Bi2 Ca2 Sr1 [P3̄m1, #164] by r²SCAN+rVV10 → average Sr vibrational frequency ωav 90 cm^-1, average Ca vibrational frequency ωav 160 cm^-1, average Bi vibrational frequency ωav 68 cm^-1
Bi1 Lu1 O3 [Pnma, #62] by r²SCAN → average Lu vibrational frequency ωav 130 cm^-1, average Bi vibrational frequency ωav 107 cm^-1, average O vibrational frequency ωav 361 cm^-1